Simulation summary

Q: What does PBEsol give for rhombohedral ordered Sr0.5Ca0.5ZrO3 [R3, no. 146]?
A: The density is 5.02 g/cm³.

Q: What does r2SCAN give for Ba2MnTiO6 [Fm-3m]?
A: The density is 6.41 g/cm³, the energy above competing phases is 56 meV/atom and the cohesive energy is 5.86 eV/atom.